{"formula": "Nb-Mo-Cr compound NbMo2Cr", "sg": "F-43m, #216", "xc": "r²SCAN", "formation energy from the elements [eV atom⁻¹]": 0.1}
{"formula": "pyrochlore Cd2Ta2O7", "xc": "r²SCAN", "shear modulus G [GPa]": 93.9, "E [GPa]": 239, "Poisson's ratio": 0.27, "D_calc [g/cc]": 8.27, "bulk modulus −V(∂P/∂V) [GPa]": 174, "universal elastic anisotropy index": 0.02}
{"formula": "SrCaMgAsP", "sg": "Cmc21, #36", "xc": "PET-OMat-S+D3(BJ) (machine-learned potential)", "volume [Å3/atom]": 25}
{"formula": "barium platinum fluoride (BaPtF)", "sg": "R-3m, #166", "case": "temperature: 300 K", "xc": "r²SCAN", "median free path ℓ of the phonons that carry heat [nm]": 38, "median speed of heat-carrying phonons [km/s]": 1.8, "median lifetime of heat-carrying phonons [ps]": 22}